Calculations on TiAgCsCl6 (P312, trigonal) with r2SCAN+rVV10 yield a volume of the conventional unit cell of 289.3 Å³, a number of atoms in the cell of 9 and a volume per atom of 32.14 Å³.
Calculations on Fe4HfP12 (Im-3, cubic) with r2SCAN yield a volume of the conventional unit cell of 458.7 Å³ and a number of atoms in the cell of 34.
With rVV10, we obtain for WMo3Se8 (P-6m2) a volume of the conventional unit cell of 256.2 Å³ and a number of atoms in the cell of 12.
With PET-MAD-S 1.6 (machine-learned potential), we obtain for ZnAu6La2 (P-3m1, trigonal) a volume of the conventional unit cell (9 atoms) of 194.4 Å³ and a volume per atom of 21.60 Å³.
Calculations on ordered Ge0.4Si0.6 (Imm2, orthorhombic) with r2SCAN yield a volume of the conventional unit cell of 421.4 Å³ and a number of atoms in the cell of 20.
Calculations on B6N5P (Pmm2, orthorhombic) with SevenNet-0 (machine-learned potential) yield a volume of the conventional unit cell of 81.39 Å³, a number of atoms in the cell of 12 and a volume per atom of 6.783 Å³.
With HSE12s, we obtain for AuCuAg2Cs4Te4 (Imm2, orthorhombic) a volume of the conventional unit cell of 889.6 Å³, a number of formula units Z of 2 and a volume per atom of 37.06 Å³.
Calculations on La2Y2PSbBi2 (P2/m, monoclinic) with HSE06 yield a volume of the conventional unit cell (8 atoms) of 249.7 Å³.